First-principles data

tetragonal GaInAsSb in #99, +1.5% biaxial strain in the (001) plane, other dimensions held
functional: DFT-PBEsol
electronic DOS in a window of about ±0.2 eV centered on the Fermi energy: 0.373 states/eV per atom
mean Fermi velocity ⟨v_F⟩: 8.032 10⁵ m/s
Drude plasma energy ħω_p averaged over directions: 5.456 eV
Drude plasma frequency for light polarized in the basal plane: 6.478 eV
Drude plasma energy ħω_p along the c axis: 2.317 eV
bulk resistivity × MFP, directional mean: 15.16 10⁻¹⁶ Ω m²

monoclinic Zn2Cu2AgAu2 in #12
functional: PBEsol+SOC
electronic DOS in a window of about ±0.2 eV centered on the Fermi energy: 0.286 states/eV per atom

rhombohedral Ga4Pt2RhBa(10-10) surface in #166, 6.1 Å film
functional: DFT (r2SCAN)
electronic DOS in a window of about ±0.2 eV centered on the Fermi energy: 0.529 states/eV per atom

trigonal Ga2Ni2LaMg in #164
functional: DFT-PBEsol
electronic DOS in a window of about ±0.2 eV centered on the Fermi energy: 0.628 states/eV per atom

tetragonal CrVMoTiC2 in #99
functional: hybrid DFT (HSE06)
electronic DOS in a window of about ±0.2 eV centered on the Fermi energy: 0.264 states/eV per atom
shear modulus (VRH average): 175.0 GPa
modulus of elasticity (Hill average): 433.3 GPa
elastic constant C11: 509.4 GPa
elastic constant C12: 189.5 GPa
elastic constant C13: 143.4 GPa

monoclinic Al2Ni3Co in #10
functional: DFT (r2SCAN)
electronic DOS in a window of about ±0.2 eV centered on the Fermi energy: 0.522 states/eV per atom
spin polarization near the Fermi level: -24.14 %
largest atomic spin magnetic moment: 1.887 μ_B

cubic W3Ge in #223
functional: MS-B86bl
electronic DOS in a window of about ±0.2 eV centered on the Fermi energy: 0.466 states/eV per atom

AgLa2Y in I-4m2
functional: hybrid DFT (HSE06)
remark: doubtful: the average over energy may be far from the value at the Fermi level itself, and can even change the other way
electronic DOS in a window of about ±0.2 eV centered on the Fermi energy: 1.280 states/eV per atom

hexagonal MoN (molybdenum mononitride) in #194, +1.5% uniaxial strain along [0001]
functional: DFT (LDA)
electronic DOS in a window of about ±0.2 eV centered on the Fermi energy: 0.382 states/eV per atom
strain energy per atom: 4.987 meV/atom
uniaxial normal stress (compression negative): 11.00 GPa

hexagonal Au6SrBa2 in #191
functional: hybrid DFT (HSE06)
electronic DOS in a window of about ±0.2 eV centered on the Fermi energy: 0.274 states/eV per atom

hexagonal GaTi4N2S in #187
functional: DFT-PBEsol
electronic DOS in a window of about ±0.2 eV centered on the Fermi energy: 0.492 states/eV per atom
shear modulus (VRH average): 121.2 GPa
modulus of elasticity (Hill average): 297.1 GPa
elastic constant C11: 320.3 GPa
elastic constant C12: 97.96 GPa
elastic constant C13: 114.9 GPa

tetragonal RuSc4Mg3 in #123
functional: DFT (r2SCAN)
electronic DOS in a window of about ±0.2 eV centered on the Fermi energy: 0.600 states/eV per atom